At the r2SCAN+rVV10 level, a small electron polaron in La$_3$SbS$_6$ (space group No. 36) shows a trapping energy of 0.50 eV, a level below conduction band of 1.51 eV and a distortion energy of 1.01 eV.
According to r2SCAN, CuAu6 (space group P4/mmm) has a states at the Fermi level of 0.23 per eV per atom.
According to r2SCAN+U, Li$_4$FeO(PO$_4$)$_2$ (space group No. 12) has a formation energy of -2.35 eV per atom.
At the r2SCAN level, YBi$_3$O$_6$ (space group No. 148) (remark: without LO-TO splitting) shows a highest zone-center phonon frequency of 623 cm⁻¹.
According to r2SCAN, a largely disordered LaRe electrode on amorphous HfO$_2$, with 2 interfacial O atoms per nm² (remark: a learned potential made the glass; this method failed its lab check) has an effective work function of 3.351 eV.
At the HISS level, In4BNP4 (space group R3m) shows a mean electron effective mass of 0.13 electron masses.
According to HSE06+D3, Mo$_3$Se$_4$Te$_2$ (space group No. 156) (pressurized to 1 GPa) has a lattice constant a of 3.322 Å, a lattice constant c of 20.40 Å, a density of 7.316 g/cm³, a mean distance to the nearest neighbour of 2.567 Å, a shortest distance from Te to its first shell of neighbours of 2.668 Å and a longest distance from Te to its first shell of neighbours of 2.668 Å.
At the r2SCAN level, Hf2Zn3In (space group Fmmm) shows a states at the Fermi level per eV per atom of its element (Hf 5d) of 0.95, a states at the Fermi level per eV per atom of its element (Zn 3d) of 0.015, a states at the Fermi level per eV per atom of its element (In 5s) of 0.006 and a states at the Fermi level per eV per atom of its element (In 5p) of 0.14.
According to r2SCAN, Mg$_4$PdIn$_3$ (space group No. 123) has a volume of 20.9 Å³ per atom.
According to r2SCAN, Co$_3$AuAl$_4$ (space group No. 123) has a states at the Fermi level per eV per atom of its element (Co 3d) of 0.29, a states at the Fermi level per eV per atom of its element (Au 5d) of 0.051 and a states at the Fermi level per eV per atom of its element (Al 3p) of 0.14.
According to r2SCAN+rVV10, Pt$_4$Ge$_3$Sb$_2$Te$_3$ (space group No. 146) has a formation energy of -0.49 eV per atom.
At the r2SCAN level, MnFe$_6$P$_4$ (space group No. 187) shows a mean Bader basin volume (Mn) of 10.3 Å³, a mean Bader basin volume (Fe) of 9.9 Å³ and a mean Bader basin volume (P) of 14.1 Å³.
According to r2SCAN, Ti$_6$MoPd (space group No. 139) has a mean interband ε2 from 800 to 2500 nm of 50.
According to MACE-MPA-0 (machine-learned potential), Heusler HfPd$_2$Sn has a lowest optical phonon at the zone centre (negative if imaginary) of 96.56 cm⁻¹.
According to r2SCAN, a crystalline MoTaN$_2$ electrode on amorphous ZrO$_2$ (remark: a learned potential made the glass) has a work function of the parted electrode of 3.533 eV and a unrelaxed work of separation of 2.492 J/m².
At the HSE06 level, InHf$_9$TaO$_{21}$ (space group No. 2) shows a computed least direct gap of 2.10 eV.